First-principles data

- Te substituting for Si at the MoSi₂(110)/Si(001) interface, incorporated dose: 1.12x10^14 at/cm2: DFT-r2SCAN (remark: an idealized interface; this method failed its lab check) electron barrier change due to interface doping, Φ_Bn(doped) − Φ_Bn(clean) -0.37 eV